1. Zr5CoBi3 [P63/mcm]: r2SCAN (remark: metallic, and in good metals electrons carry most of the heat) B/G ratio 1.82, longitudinal wave speed cL 4.37 km/s, transverse speed of sound 2.46 km/s, mean sound velocity vm 2.74 km/s, Debye temperature θD 291 K, amorphous limit of the lattice thermal conductivity 0.66 W/mK